Ga6N5P (P31m) was studied in r2SCAN0, where its calculated E<sub>gap</sub> equals 3.45 eV.

ordered Mg<sub>0.5</sub>Zn<sub>0.5</sub>Te (Cm) was studied in HSE06 hybrid DFT, where its calculated E<sub>gap</sub> equals 2.53 eV.

Within sX-LDA, ordered WSe<sub>1.5</sub>Te<sub>0.5</sub> (P2/m) is found to have a calculated E<sub>gap</sub> of 1.01 eV.

TiSiC2 (P-4m2) (at 10 GPa) was studied in HSE06 hybrid DFT, where its calculated E<sub>gap</sub> equals 1.52 eV.

In2HfBr6 (C2/m) was studied in DFT-LDA, where its calculated E<sub>gap</sub> equals 2.47 eV.

Within PBE0, K<sub>3</sub>SmGa<sub>3</sub>B<sub>12</sub>S<sub>12</sub>I (P6<sub>3</sub>22) (geometry optimized with r2SCAN) (remark: 4f levels left out) is found to have a calculated E<sub>gap</sub> of 4.17 eV. As measured, it has an optical gap of 2.35 eV (diffuse reflectance).

Within GGA-PBEsol, CeIrAl<sub>4</sub>Ga<sub>2</sub> (P4/mmm) ([110], [001] shear strain component = +4.5%) is found to have a calculated E<sub>gap</sub> of 0.00 eV.

RaZn(CO3)F2 (P63/m) was studied in r2SCAN meta-GGA, where its calculated E<sub>gap</sub> equals 5.48 eV.